Calculated properties

| crystal | symmetry | method | energy above the mixture of competing phases (RPA) [meV/atom] |
|---|---|---|---|
| Hf2 La1 N3 | P3̄m1 | the RPA on the rivals' mixture (on r2SCAN's orbitals) | -23 |